Formula & Symmetry & Method & Result \\
\hline
orthorhombic Cs$_2$NaSb$_2$Sc & #72 & r2SCAN+rVV10 & C$_{11}$ 38.5 GPa; C$_{12}$ 14.0 GPa; C$_{13}$ 5.8 GPa; C$_{22}$ 31.7 GPa; C$_{23}$ 13.8 GPa; C$_{33}$ 45.7 GPa \\
antifluorite lithium telluride & - & DFT (r2SCAN) & C$_{11}$ 49.1 GPa; C$_{12}$ 15.6 GPa; C$_{44}$ 22.4 GPa \\
WCoRuIr & Pmmm, orthorhombic & DFT (r2SCAN) & C$_{11}$ 483 GPa; C$_{12}$ 220 GPa; C$_{13}$ 234 GPa; C$_{22}$ 453 GPa; C$_{23}$ 189 GPa; C$_{33}$ 503 GPa \\
sodalite-type Na$_{4}$Ga$_{3}$Ge$_{3}$O$_{12}$Cl & - & DFT (r2SCAN) & C$_{11}$ 75.7 GPa; C$_{12}$ 46.9 GPa; C$_{44}$ 26.4 GPa \\
SrGa2Ge2O8 & P21/c & DFT (r2SCAN) & C$_{44}$ 42.3 GPa; C$_{55}$ 23.7 GPa; C$_{66}$ 34.3 GPa; C$_{15}$ -2.3 GPa; C$_{25}$ -1.6 GPa; C$_{35}$ 1.4 GPa \\
C$_{26}$H$_{40}$P$_{2}$ & P$\bar{1}$, triclinic & r2SCAN+rVV10 & C$_{11}$ 14.8 GPa; C$_{12}$ 6.3 GPa; C$_{13}$ 8.4 GPa; C$_{22}$ 21.0 GPa; C$_{23}$ 8.0 GPa; C$_{33}$ 18.0 GPa \\
Cu$_{3}$Ag & C2/m, monoclinic & DFT (r2SCAN) & C$_{11}$ 199 GPa; C$_{12}$ 129 GPa; C$_{13}$ 100 GPa; C$_{22}$ 168 GPa; C$_{23}$ 133 GPa; C$_{33}$ 187 GPa \\
NpO2(IO3) & Pna21 & r2SCAN and HSE06 & C$_{44}$ 58.9 GPa; C$_{55}$ 15.9 GPa; C$_{66}$ 21.8 GPa \\